Calculated properties

At the r2SCAN meta-GGA level, LiBaB9O15 in R3c shows a powder SHG coefficient of 0.04 pm/V, a largest nonlinear optical coefficient d with fundamental and second harmonic polarised in the same direction of 0.05 pm/V and a Miller's ratio of 0.014 pm/V.
At the r2SCAN meta-GGA level, Ba5Sc6O14 in Cmc21 shows a powder SHG coefficient of 1.09 pm/V, a largest nonlinear optical coefficient d with fundamental and second harmonic polarised in the same direction of 1.59 pm/V and a Miller's ratio of 0.076 pm/V.
At the r2SCAN meta-GGA level, monoclinic MoO3 in Pc, #7 shows a powder SHG coefficient of 37.2 pm/V, a largest nonlinear optical coefficient d with fundamental and second harmonic polarised in the same direction of 49.1 pm/V and a Miller's ratio of 0.415 pm/V.
According to r2SCAN meta-GGA, rhombohedral In2SrAs2O7 in R32, #155 has a powder SHG coefficient of 1.90 pm/V, a largest nonlinear optical coefficient d with fundamental and second harmonic polarised in the same direction of 2.75 pm/V and a Miller's ratio of 0.199 pm/V.
At the r2SCAN meta-GGA level, monoclinic Ga3LaCaOS6 in P21, #4 shows a powder SHG coefficient of 3.88 pm/V, a largest nonlinear optical coefficient d with fundamental and second harmonic polarised in the same direction of 5.94 pm/V and a Miller's ratio of 0.058 pm/V.
At the r2SCAN meta-GGA level, tetragonal YInAs2O8 in I-4m2, #119 shows a powder SHG coefficient of 0.19 pm/V, a largest nonlinear optical coefficient d with fundamental and second harmonic polarised in the same direction of 0.26 pm/V and a Miller's ratio of 0.012 pm/V.
At the r2SCAN meta-GGA level, monoclinic AgP3Se6 in C2, #5 shows a powder SHG coefficient of 58.8 pm/V, a largest nonlinear optical coefficient d with fundamental and second harmonic polarised in the same direction of 113 pm/V and a Miller's ratio of 0.079 pm/V.
At the r2SCAN meta-GGA level, tetragonal Ca2Sr2SbAsO in I4mm, #107 shows a powder SHG coefficient of 3.07 pm/V, a largest nonlinear optical coefficient d with fundamental and second harmonic polarised in the same direction of 3.44 pm/V and a Miller's ratio of 0.014 pm/V.
At the r2SCAN meta-GGA level, triclinic MgBi4O8 in P1, #1 shows a powder SHG coefficient of 20.6 pm/V, a largest nonlinear optical coefficient d with fundamental and second harmonic polarised in the same direction of 34.8 pm/V and a Miller's ratio of 0.173 pm/V.
At the r2SCAN meta-GGA level, monoclinic Ge2SeS3 in Cm, #8 shows a powder SHG coefficient of 2.17 pm/V, a largest nonlinear optical coefficient d with fundamental and second harmonic polarised in the same direction of 3.32 pm/V and a Miller's ratio of 0.041 pm/V.
According to r2SCAN meta-GGA, Cd4TeSeS2 in I-42m has a powder SHG coefficient of 22.1 pm/V, a largest nonlinear optical coefficient d with fundamental and second harmonic polarised in the same direction of 30.2 pm/V and a Miller's ratio of 0.145 pm/V.
According to r2SCAN meta-GGA, tetragonal Mg5Te4S in I-4m2, #119 has a powder SHG coefficient of 6.30 pm/V, a largest nonlinear optical coefficient d with fundamental and second harmonic polarised in the same direction of 8.61 pm/V and a Miller's ratio of 0.112 pm/V.
At the r2SCAN meta-GGA level, orthorhombic NbKO3 shows a powder SHG coefficient of 14.7 pm/V, a largest nonlinear optical coefficient d with fundamental and second harmonic polarised in the same direction of 20.2 pm/V and a Miller's ratio of 0.249 pm/V.
At the r2SCAN meta-GGA level, orthorhombic BaTeS2 in Imm2, #44 shows a powder SHG coefficient of 6.47 pm/V, a largest nonlinear optical coefficient d with fundamental and second harmonic polarised in the same direction of 15.2 pm/V and a Miller's ratio of 0.061 pm/V.
According to r2SCAN meta-GGA, Ga2SiTe in I-42d has a powder SHG coefficient of 123 pm/V, a largest nonlinear optical coefficient d with fundamental and second harmonic polarised in the same direction of 168 pm/V and a Miller's ratio of 0.087 pm/V.
At the r2SCAN meta-GGA level, ZnGeO3 in Amm2 shows a powder SHG coefficient of 1.72 pm/V, a largest nonlinear optical coefficient d with fundamental and second harmonic polarised in the same direction of 2.37 pm/V and a Miller's ratio of 0.184 pm/V.